Computed values

| Crystal | Space group | System | Functional | Remark | Highest Γ-point phonon frequency [cm^-1] |
|---|---|---|---|---|---|
| rhombohedral Cd8S6SeTe | R3m, no. 160 | - | PET-OMat-S (machine-learned potential) | without LO-TO splitting | 279 |
| NiPdGe | P4/nmm | - | DFT-r2SCAN | without LO-TO splitting | 291 |
| orthorhombic CrOs3 | Pmmn, no. 59 | - | DFT-r2SCAN | without LO-TO splitting | 261 |
| K2CuVS4 | Fddd | - | r2SCAN+rVV10 | without LO-TO splitting | 492 |
| trigonal NaAgPtF6 | P312, no. 149 | - | DFT-PBEsol | without LO-TO splitting | 556 |
| rhombohedral Ba4LaMn3O12 | R-3m, no. 166 | - | r2SCAN+U | without LO-TO splitting | 742 |
| monoclinic Ho(C2O4)F·4H2O | C2/c, no. 15 | - | r2SCAN+rVV10 | has imaginary modes; without LO-TO splitting | 3662 |
| hexagonal LaAgAs | P63/mmc, no. 194 | - | DFT-HSE06 | without LO-TO splitting | 206 |
| orthorhombic Pb3VN3 | Cmcm, no. 63 | - | PET-OMat-S (machine-learned potential) | without LO-TO splitting | 713 |
| tetragonal ZrGaAl2 | I4/mmm, no. 139 | at 20 GPa | rVV10 | without LO-TO splitting | 367 |
| Ba3Sb2S4Te2 | R-3m | - | r2SCAN+rVV10 | without LO-TO splitting | 259 |
| monoclinic AgCa2Br5 | C2/c, no. 15 | - | PET-OMat-S (machine-learned potential) | without LO-TO splitting | 191 |